AsIn₂N (space group P4̄m2)
functional: r2SCAN meta-GGA
remark: doubtful
density of states within about 0.4 eV of the Fermi energy: 0.100 states/eV per atom

OsC2 (space group Immm), on the lattice of OsB2
functional: DFT (PBEsol)
density of states within about 0.4 eV of the Fermi energy: 0.311 states/eV per atom
free-carrier plasma energy averaged over all directions: 4.821 eV
orientationally averaged ρλ figure of merit: 11.80 10⁻¹⁶ Ω m²

Ag₆SbSn (space group Pmm2), zinc replacing tin (Zn_Sn), on 1 of 4 sublattice sites
functional: r2SCAN meta-GGA
density of states within about 0.4 eV of the Fermi energy: 0.260 states/eV per atom

S₅Se₃SnTaW₂ (space group P3m1), (0001) in-plane biaxial strain of +0.8%
functional: PBE+D3(BJ)
remark: doubtful: the result may owe much to the strain of another method's geometry
density of states within about 0.4 eV of the Fermi energy: 0.323 states/eV per atom

ZrSi2 (space group Cmcm)
functional: r2SCAN meta-GGA
density of states within about 0.4 eV of the Fermi energy: 0.227 states/eV per atom

bcc gold
functional: DFT (PBE)
density of states within about 0.4 eV of the Fermi energy: 0.304 states/eV per atom

LaSi₂Ti (space group Pmc2₁), niobium replacing titanium (Nb_Ti), doped with 25% niobium
functional: r2SCAN meta-GGA
density of states within about 0.4 eV of the Fermi energy: 0.662 states/eV per atom

Rh₃Ti (space group Pm3̄m)
functional: DFT (PBEsol)
density of states within about 0.4 eV of the Fermi energy: 0.895 states/eV per atom
Hill-averaged shear modulus GH: 145.3 GPa
Young's modulus (Voigt–Reuss–Hill average): 367.6 GPa
c11: 390.1 GPa
c12: 196.2 GPa
c44: 190.5 GPa

rock-salt titanium(IV) carbide
functional: DFT-LDA
density of states within about 0.4 eV of the Fermi energy: 0.161 states/eV per atom

CsCl-type BeNi
functional: MS2
remark: doubtful: the average over energy may be far from the value at the Fermi level itself, and can even change the other way
density of states within about 0.4 eV of the Fermi energy: 0.363 states/eV per atom

aluminium (space group Fm3̄m)
functional: DFT-LDA
density of states within about 0.4 eV of the Fermi energy: 0.420 states/eV per atom

Al₁₀Ni₃Rh₂ (space group P4/mmm), (001) in-plane biaxial strain of +3%
functional: DFT (PBEsol)
density of states within about 0.4 eV of the Fermi energy: 0.406 states/eV per atom
energy difference ΔE with respect to the unstrained lattice: 19.48 meV per atom
mean in-plane normal stress in the tension-positive convention: 6.523 GPa

L12 lanthanum tristannide
functional: DFT (PBEsol)
density of states within about 0.4 eV of the Fermi energy: 0.595 states/eV per atom

AgLi (space group P4/mmm), (3,3) superlattice
functional: DFT (PBE)
remark: doubtful
density of states within about 0.4 eV of the Fermi energy: 0.304 states/eV per atom

PdCrO2 (space group C2/m), +1.5% uniaxial strain along [010]
functional: DFT-LDA
remark: doubtful: the average over energy may be far from the value at the Fermi level itself, and can even change the other way
density of states within about 0.4 eV of the Fermi energy: 0.387 states/eV per atom

B2 MgTl (space group Pm-3m)
functional: DFT (PBEsol)
density of states within about 0.4 eV of the Fermi energy: 0.387 states/eV per atom

rutile vanadium(IV) oxide, fluorine replacing oxygen (F_O), doped with 6.25% fluorine
functional: r2SCAN meta-GGA
density of states within about 0.4 eV of the Fermi energy: 0.361 states/eV per atom
spin polarization around the Fermi energy: 99.49 %
total spin magnetic moment of the cell: 9 μB
highest spin magnetic moment among all atomic sites: 1.060 μB

elemental rhodium (space group Fm3̄m)
functional: BLYP
density of states within about 0.4 eV of the Fermi energy: 1.637 states/eV per atom

NbP₂Ta (space group Imm2), neutral niobium-on-tantalum antisite defect (Nb_Ta), 32-atom supercell
functional: r2SCAN meta-GGA
density of states within about 0.4 eV of the Fermi energy: 0.244 states/eV per atom

AuCu₆Pt (space group Fm3̄m)
functional: revPBE
density of states within about 0.4 eV of the Fermi energy: 0.270 states/eV per atom

AsPdS (space group P2₁3)
functional: DFT-LDA
density of states within about 0.4 eV of the Fermi energy: 0.448 states/eV per atom

WSiC2 (space group P3m1), neutral W-on-Si antisite (site 1 of 2), 32-atom cell
functional: revTPSS
density of states within about 0.4 eV of the Fermi energy: 0.340 states/eV per atom

W2GeSi3 (space group C2/m)
functional: DFT (PBEsol)
density of states within about 0.4 eV of the Fermi energy: 0.161 states/eV per atom

Ge₂SiSn (space group P3m1), antimony replacing tin (Sb_Sn), doped with 25% antimony
functional: DFT (PBE)
remark: doubtful
density of states within about 0.4 eV of the Fermi energy: 0.237 states/eV per atom